Simulation summary

gadolinium nickel germanide (Gd₃Ni₆Ge₂) (Im3̄m) / PBE+U / computed gap between occupied and unoccupied bands at the sampled k-points (may overestimate the band gap, reported as 0 below 0.1 eV) 0.00 eV